[DFT (r2SCAN)] AlIn2AuBa (I4mm, #107): interband imaginary permittivity ε″ at 0.5 eV = 31, interband imaginary permittivity ε″ at 0.75 eV = 25, interband imaginary permittivity ε″ at 1 eV = 22, interband imaginary permittivity ε″ at 1.25 eV = 26, interband imaginary permittivity ε″ at 1.5 eV = 32, interband imaginary permittivity ε″ at 2 eV = 15
[DFT (r2SCAN)] SnAl3Sr4 (Pmm2, #25): D(E_F) = 0.59 per eV per atom
[DFT (r2SCAN)] Ni2Cu3 (P-3m1, #164): mass density = 8.248 g cm⁻³, mean nearest-neighbour (NN) spacing = 2.346 Å, lattice constant a = 3.884 Å, length of lattice vector c = 4.747 Å, first-shell ⟨d⟩ at the Cu site = 2.533 Å
[r²SCAN+SOC] (10-10)-oriented Sn3PtIr2La3 surface (P-62m, #189), 13.0 Å film (remark: doubtful: it includes the strain energy of another functional's geometry): E_surf = 1.12 J/m²
[hybrid DFT (HSE06)] Ru3ZrC (Pm-3m, #221): formation enthalpy = -0.53 eV per atom
[hybrid DFT (HSE06)] ordered Ga1.5Al0.5O3 (R-3, #148), aluminum vacancy (V_Al): zero-phonon line for electron capture in charge state -2 = 3.25 eV, E_rel (e⁻ capture at q = -2) = 1.37 eV, average phonon energy for electron capture in charge state -2 = 61 meV, lower bound on the Huang–Rhys factor S for electron capture in charge state -2 = 22.7, classical ΔE_b for nonradiative electron capture at charge -2 = 0.64 eV, PL peak position for radiative electron capture by the -2 charge state = 1.87 eV
[DFT (r2SCAN)] Ni2Y2Ge (C2/c, #15): Drude plasma energy ħΩ_p = 2.23 eV, root-mean-square Fermi velocity = 2.48 ×10⁵ m/s, figure of merit ρ_0λ = 26.5 ×10⁻¹⁶ Ω m², lowest plasma frequency ω_p = 2.09 eV, maximum plasma frequency = 2.41 eV, ρλ along the most favorable axis = 23.3 ×10⁻¹⁶ Ω m²
[DFT (r2SCAN)] Te_Si substitutional defect at the Si(111)/C49-TiSi2(131) interface, 1.3×10¹⁴ per cm² (remark: an idealized interface; this method failed its lab check): electron barrier height = 0.31 eV, Schottky barrier height to p-type material, φ_Bp = 0.47 eV